First-principles data

Calculations on BaLaAu2Sb2 (space group P63/mmc) with r²SCAN+rVV10 yield a volume of 28.7 Å³ per atom.
With rev-vdW-DF2, we obtain for Al(Pt) (site 1 of 2) in RuRh7Pt4 (space group P-3m1) (Al doping level: 6.25%) a density of electronic states g(E) within roughly 0.4 eV on either side of the Fermi level of 1.336 states/eV per atom.